PrTl2KI6 [No. 146] by r2SCAN+rVV10 → effective mass of conduction electrons within the a–b plane 4.4 m₀, electron effective mass along the c axis 2.1 m₀
ScRbTe2 [No. 194] by r2SCAN+rVV10 → effective mass of conduction electrons within the a–b plane 0.60 m₀, electron effective mass along the c axis 0.98 m₀
ThTlCsCl6 [No. 163] by r2SCAN+rVV10 → effective mass of conduction electrons within the a–b plane 2.4 m₀, electron effective mass along the c axis 0.65 m₀
orthorhombic W3Sc2O12 by DFT-r2SCAN → electron effective mass along b 1.1 m₀, electron effective mass along the c axis 1.1 m₀, m_e* along a 15 m₀
ordered Cs0.5Rb0.5N3 [No. 97] by DFT-r2SCAN → effective mass of conduction electrons within the a–b plane 0.89 m₀, electron effective mass along the c axis 4.5 m₀
RaPtO3 [P63mc] by DFT-r2SCAN → effective mass of conduction electrons within the a–b plane 2.8 m₀, electron effective mass along the c axis 0.87 m₀
Na7O2Br3 [I4/mmm] by DFT-r2SCAN → effective mass of conduction electrons within the a–b plane 0.34 m₀, electron effective mass along the c axis 0.35 m₀
Ta2Ca4O9 [No. 165] by DFT-r2SCAN → effective mass of conduction electrons within the a–b plane 7.8 m₀, electron effective mass along the c axis 3.5 m₀
CuK3O3 [No. 2] by DFT-r2SCAN → effective mass m_n* for electrons 18° away from [1−10] 7.9 m₀, electron effective mass m_e* at 18° from the (001) normal 29 m₀
GaCsH4 [No. 137] by DFT-r2SCAN → effective mass of conduction electrons within the a–b plane 0.47 m₀, electron effective mass along the c axis 0.63 m₀
PmNd2Tl3Se6 [No. 12] by r2SCAN+rVV10 → m_e* along a 0.50 m₀, electron effective mass along b 0.50 m₀, effective electron mass along c* 4.5 m₀
ZrPdF6 [No. 148] by DFT-r2SCAN → effective mass of conduction electrons within the a–b plane 38 m₀, electron effective mass along the c axis 33 m₀
BeAl2S4 [I-4] by DFT-r2SCAN → effective mass of conduction electrons within the a–b plane 0.34 m₀, electron effective mass along the c axis 0.66 m₀
Na2MnSnI6 [R3] by r2SCAN+U+rVV10 → effective mass of conduction electrons within the a–b plane 1.7 m₀, electron effective mass along the c axis 1.2 m₀
SrCoRuO5 [C2/c] by r2SCAN+U → electron effective mass along the c axis 0.64 m₀, effective electron mass along a* 2.1 m₀, electron effective mass along b 4.6 m₀
In2FeS4 [No. 121] by r2SCAN+rVV10 → effective mass of conduction electrons within the a–b plane 0.47 m₀, electron effective mass along the c axis 0.37 m₀
SnSrBaSe4 [No. 40] by r2SCAN+rVV10 → electron effective mass along the c axis 0.46 m₀, m_e* along a 0.61 m₀, electron effective mass along b 0.74 m₀
V2TlCsBr8 [No. 148] by r2SCAN+U+rVV10 → effective mass of conduction electrons within the a–b plane 11 m₀, electron effective mass along the c axis 11 m₀
Th2CeCa3P6 [No. 12] by r2SCAN+rVV10 → electron effective mass m_e* at 5° from the (001) normal 7.2 m₀, electron effective mass along b 8.7 m₀, effective electron mass at 5° to the a direction 9.4 m₀
Cs2Ge2Se5 [No. 15] by r2SCAN+rVV10 → electron effective mass m_e* at 5° from the (001) normal 0.83 m₀, electron effective mass perpendicular to that direction 0.44 m₀
C2H3AgN6O2 [No. 14] by r2SCAN+rVV10 → effective electron mass at 6° to the a* axis 2.6 m₀, electron effective mass along b 2.7 m₀, electron effective mass in a direction tilted 6 degrees from the c axis 7.0 m₀
TlKS4 [No. 1] by r2SCAN+rVV10 → effective electron mass at 17° to the a direction 0.21 m₀, electron effective mass at 15° from the normal to the ac plane 0.29 m₀, effective mass m_n* for electrons 17° away from [10−1] 0.43 m₀
Cd2Ba3Li2As4 [No. 164] by r2SCAN+rVV10 → effective mass of conduction electrons within the a–b plane 0.11 m₀, electron effective mass along the c axis 18 m₀
MnGeF6 [R-3] by r2SCAN+U → effective mass of conduction electrons within the a–b plane 0.62 m₀, electron effective mass along the c axis 0.57 m₀